ScHTe [P-6m2, hexagonal] was studied in r²SCAN, where its cell volume equals 50.10 Å³ and its number of atoms in the cell equals 3.
Within HISS, CaCuP [P63/mmc] is found to have a cell volume V of 111.0 Å³ and a number of formula units Z of 2.
Within r2SCAN+rVV10, Fr4SrCdPo4 [I222] is found to have a unit cell volume of 1046 Å³ and a number of formula units Z of 2.
La4Y2O9 [C2/m, monoclinic] was studied in r²SCAN, where its unit cell volume equals 477.9 Å³ and its number of formula units Z equals 2.
PtFe2Ni [R-3m, rhombohedral] was studied in MACE-MPA-0 (machine-learned potential), where its cell volume V (hexagonal axes) equals 156.9 Å³, its number of atoms in the cell equals 12 and its volume per atom equals 13.08 Å³.
Within PET-OMat-S (machine-learned potential), lonsdaleite Si is found to have a conventional cell volume (4 atoms) of 81.68 Å³.
Within LDA, ZnSeCl [P21/m, monoclinic] is found to have a cell volume V of 127.0 Å³, a number of formula units Z of 2 and a volume per atom of 21.17 Å³.
Ba6BiPo2I3 [C2/m] was studied in r2SCAN+rVV10, where its unit-cell volume equals 1060 Å³ and its number of formula units Z equals 2.
Ag3Ni3TeO8 [C2/m, monoclinic] was studied in r²SCAN, where its unit cell volume (30 atoms) equals 387.3 Å³.
AlGaS2 [Cm, monoclinic] was studied in PET-OMAD-S+D3(BJ) (machine-learned potential), where its conventional cell volume equals 487.8 Å³ and its number of formula units Z equals 6.
OsPd12Pt12Cu7 [Pm-3m] was studied in revTPSS, where its unit cell volume (32 atoms) equals 449.6 Å³.
CdSiF6 [R-3, rhombohedral] was studied in AM05, where its conventional cell volume (hexagonal axes) equals 286.9 Å³, its number of formula units Z equals 3 and its volume per atom equals 11.96 Å³.